DFT results

formula, space group, method, result
wurtzite boron phosphide, P6_3mc, PET-OMat-S (machine-learned potential), unit cell volume (Z = 2) 47.09 Å³
Hf2TiPd4Bi4, Pm, PBEsol, volume of the unit cell 234.3 Å³; number of atoms in the cell 11; volume per atom 21.30 Å³
NiSc2SnO6, R3, r2SCAN+U, "volume of the unit cell (hexagonal axes, Z = 3) 343.2 Å³"
Hg3S2Se, P3m1, LDA, volume of the conventional unit cell (Z = 1) 155.7 Å³
FrRb2Ag3P2, R-3m, rMS-RPBEl, "volume of the conventional unit cell (hexagonal axes, 24 atoms) 761.0 Å³"
Zr4AlSnC2, P-6m2, r2SCAN, volume of the conventional unit cell (Z = 1) 141.8 Å³
NbWCN, Cm, LDA, cell volume (Z = 2) 82.63 Å³; volume per atom 10.33 Å³
C16H16ClNO3S, P2_1, r2SCAN+rVV10, unit cell volume 756.2 Å³; number of formula units Z 2
TlInZr2O6, Amm2, PBE, conventional cell volume 421.4 Å³; number of atoms in the cell 20
Fe2AuAl, I4/mmm, r2SCAN, unit-cell volume 110.6 Å³; number of atoms in the cell 8; volume per atom 13.83 Å³
AgSbCl4, P-1, PBE+D3(BJ), cell volume 148.4 Å³; number of formula units Z 1
CsKBr2, P-3m1, PET-OMat-S (machine-learned potential), unit cell volume 175.2 Å³; number of formula units Z 1